Simulation summary

NbNiTe5 [Cmcm] was studied in r2SCAN with spin–orbit coupling (remark: The undoped crystal's own electrons and holes change the coefficient by 10 μV/K or more up to 10²¹ per cm³ at 300 K, up to 10²¹ at 600 K and up to 10²¹ at 900 K, and the second set's often at heavier doping and lower temperature too. Those values, of which some even have their sign reversed, hang on the overlap, and on giving electrons and holes the same relaxation time. r2SCAN can close a real gap. HSE06 gives these bands no gap), where its undoped Seebeck coefficient with scattering by density of states (300 K) equals 1 μV/K, its undoped Seebeck coefficient with scattering by density of states (600 K) equals -1 μV/K and its undoped Seebeck coefficient with scattering by density of states (900 K) equals -5 μV/K.
Within r2SCAN+U, SrInMoF6 [P-31c] is found to have an energy above hull of 120 meV/atom and a density of 4.10 g/cm³.
Within HSE06 hybrid DFT, Hf(P2S6)2 [I41/a] is found to have a theoretical least direct gap of 2.91 eV, a theoretical band gap with spin-orbit coupling of 2.87 eV and a theoretical least direct gap with spin-orbit coupling of 2.90 eV.
SrRu2AsP [I4mm] was studied in r2SCAN meta-GGA, where its mean Bader charge (Sr) equals 1.45 e, its mean Bader charge (Ru) equals -0.21 e, its mean Bader charge (As) equals -0.50 e and its mean Bader charge (P) equals -0.54 e.